Simulation summary

r²SCAN+rVV10 predicts that the cadmium bismuth arsenide CdBiAs in C2/m has a unit cell volume of 313.1 Å³, a number of atoms in the cell of 12 and a volume per atom of 26.09 Å³.
DFT-r2SCAN predicts that Sr3La3P3Te2Se in Cm has a conventional cell volume (24 atoms) of 756.5 Å³ and a volume per atom of 31.52 Å³.
DFT-PBEsol predicts that IrRh3Cu in Cm has a unit cell volume (Z = 2) of 132.5 Å³ and a volume per atom of 13.25 Å³.
DFT-r2SCAN predicts that Al4NAs3 in Amm2 has a cell volume of 306.5 Å³ and a number of formula units Z of 2.
DFT-HSE06 gives Ag4 Sc1 Sr2 Y1 Zn2 in C222 a unit cell volume of 505.9 Å³ and a number of atoms in the cell of 20.
DFT-r2SCAN gives intermetallic Ta$_4$CoCuAl$_4$ in Amm2 a cell volume V (20 atoms) of 305.6 Å³ and a volume per atom of 15.28 Å³.
DFT-PBEsol predicts that ScMnGe in Pnma (remark: not the ground state) has a unit cell volume of 189.8 Å³ and a number of atoms in the cell of 12.
DFT-r2SCAN predicts that InAl3P2Sb2 in R3m has a conventional cell volume (hexagonal axes, 24 atoms) of 626.5 Å³ and a volume per atom of 26.11 Å³.
MACE-MPA-0 (machine-learned potential) gives Cd2 S1 Te1 in P$\bar{4}$m2 a unit cell volume of 124.2 Å³, a number of formula units Z of 1 and a volume per atom of 31.06 Å³.
OFR2 predicts that intermetallic PdCu$_2$Al$_3$ in P4/mmm has a cell volume of 79.43 Å³, a number of atoms in the cell of 6 and a volume per atom of 13.24 Å³.
DFT-PBEsol predicts that Nb2TaVO8 in Cmm2 (remark: not the ground state) has a conventional cell volume of 271.2 Å³ and a number of formula units Z of 2.
PET-OMat-S (machine-learned potential) predicts that intermetallic HfPtIn$_5$ in P4/mmm has a unit cell volume (Z = 1) of 159.2 Å³.
PET-OMAD-S (machine-learned potential) predicts that P2 Si1 Ti1 in Pm has a volume of the conventional unit cell (4 atoms) of 58.19 Å³ and a volume per atom of 14.55 Å³.
PBE+U gives the cadmium vanadium oxide Cd$_4$V$_2$O$_7$ in Cmce a conventional cell volume (Z = 4) of 680.2 Å³.
SCAN+rVV10 predicts that Hf1 N2 O1 Ti1 in I4mm has a volume of the unit cell of 154.6 Å³, a number of atoms in the cell of 10 and a volume per atom of 15.46 Å³.
DFT-PBEsol gives Sc3Zr3FeSb2 in P-62m a unit cell volume of 187.8 Å³, a number of formula units Z of 1 and a volume per atom of 20.87 Å³.
optB86b-vdW gives intermetallic Rb$_4$KNaBi$_2$ in P$\bar{6}$m2 a unit-cell volume of 362.2 Å³ and a number of formula units Z of 1.
optB88-vdW predicts that the vanadium molybdenum nitride VMoN$_2$ in P$\bar{6}$m2 has a unit cell volume of 37.78 Å³ and a number of formula units Z of 1.
r²SCAN+U predicts that the strontium silver nickel fluoride SrAg$_{24}$Ni$_7$F$_{48}$ in P$\bar{1}$ has a unit-cell volume (80 atoms) of 1094 Å³.
DFT (LDA) predicts that Nb2Ge in I4/mmm has a volume of the unit cell of 97.87 Å³ and a number of formula units Z of 2.
DFT-r2SCAN predicts that the cerium tantalum carbide CeTaC$_2$ in R$\bar{3}$m has a unit-cell volume (hexagonal axes) of 163.7 Å³ and a number of atoms in the cell of 12.
PET-OMat-S (machine-learned potential) gives Pb4 S1 Se4 Sr1 in Immm a cell volume of 594.4 Å³ and a number of formula units Z of 2.
DFT-r2SCAN predicts that intermetallic BaAg$_{10}$In$_2$ in Fmmm has a cell volume V (52 atoms) of 1074 Å³ and a volume per atom of 20.65 Å³.
DFT-HSE06 gives ordered RuGe$_{0.75}$Si$_{0.25}$ in R3 a volume of the unit cell (hexagonal axes, 24 atoms) of 330.2 Å³ and a volume per atom of 13.76 Å³.